Q: What does r2SCAN give for HfFe4Sb (F-43m)?
A: The net moment is 9.04 μB per formula unit.

Task: estimate the r2SCAN result for FeRhSb4 (P-1).
Answer: net moment 0.00 μB per formula unit

Q: What does PW91 give for La4Mn3CoSi4 (Pmm2) (remark: another spin order may be lower)?
A: The net moment is 4.38 μB per formula unit.

Q: What does r2SCAN give for Bi8Te3 (R-3m)?
A: The net moment is 0.00 μB per formula unit.

Task: estimate the r2SCAN result for MnCo3 (Pm-3m).
Answer: net moment 8.98 μB per formula unit

Task: estimate the r2SCAN+U+rVV10 result for cobaltkieserite (CoSO4·H2O).
Answer: net moment 0.00 μB per formula unit

Task: estimate the r2SCAN result for BaY2ZnTe5 (I4/mcm).
Answer: net moment 0.00 μB per formula unit

Task: estimate the r2SCAN+rVV10 result for Ag2S (Fd-3m).
Answer: net moment 0.00 μB per formula unit

Task: estimate the r2SCAN result for Ru2CrGa (Fm-3m).
Answer: net moment 0.00 μB per formula unit

Q: What does r2SCAN+U give for MnVO3 (Cmcm)?
A: The net moment is 6.0 μB per formula unit.

Q: What does r2SCAN give for cubic perovskite SrFeO3 (Pm-3m)?
A: The net moment is 3.92 μB per formula unit.

Q: What does r2SCAN give for Dy2ThRu (Pnma) (remark: 4f moments left out)?
A: The net moment is 0.00 μB per formula unit.

Task: estimate the HSE06 result for BaAu2S2 (I41/amd).
Answer: net moment 0.00 μB per formula unit

Q: What does HSEsol give for rock-salt EuTe (Fm-3m) (remark: in its own antiferromagnetic order)?
A: The net moment is 0.00 μB per formula unit.

Task: estimate the r2SCAN result for KBa2Zn3F12 (R-3m).
Answer: net moment 1.00 μB per formula unit

Q: What does r2SCAN give for B2 NiAl (Pm-3m)?
A: The net moment is 0.00 μB per formula unit.

Q: What does r2SCAN+D4 give for VSCl (Pmmn) (remark: the magnetic order is undecided)?
A: The net moment is 0.00 μB per formula unit.

Task: estimate the r2SCAN result for Sr2MnGe2O6N (P-42_1m).
Answer: net moment 0.00 μB per formula unit

Task: estimate the r2SCAN+rVV10 result for NiFe (P-6m2).
Answer: net moment 3.38 μB per formula unit

Task: estimate the r2SCAN result for LiSrCuO2 (C2/c).
Answer: net moment 0.00 μB per formula unit

Task: estimate the r2SCAN result for Mn5Sn (P-62m).
Answer: net moment 0.00 μB per formula unit

Task: estimate the PBEsol result for CrPt4 (I4/m) (remark: not the ground state).
Answer: net moment 1.12 μB per formula unit

Task: estimate the r2SCAN result for Y3Al (Pm-3m).
Answer: net moment 1.43 μB per formula unit

Q: What does PBE give for Mn2Co2AlIn3 (Fmmm) (remark: another spin order may be lower)?
A: The net moment is 7.52 μB per formula unit.

Task: estimate the r2SCAN result for MnCoCuNi (Pmmm) (remark: another spin order may be lower).
Answer: net moment 6.27 μB per formula unit

Q: What does r2SCAN give for CrN (I4/mmm)?
A: The net moment is 0.00 μB per formula unit.

Task: estimate the HSE06 result for RbZn4P3 (P4/mmm).
Answer: net moment 0.00 μB per formula unit

Task: estimate the r2SCAN result for MnRh4In3 (P4/mmm).
Answer: net moment 4.7 μB per formula unit

Q: What does r2SCAN give for Li4PtSn3 (R-3m)?
A: The net moment is 0.00 μB per formula unit.

Task: estimate the r2SCAN+rVV10 result for PbLu2S4 (Pnma).
Answer: net moment 0.00 μB per formula unit

Task: estimate the r2SCAN result for Mn9Fe11Ge12 (Amm2).
Answer: net moment 54.59 μB per formula unit

Task: estimate the r2SCAN+rVV10 result for Ba2FeTaO6 (Fm-3m) (remark: not the ground state).
Answer: net moment 5.0 μB per formula unit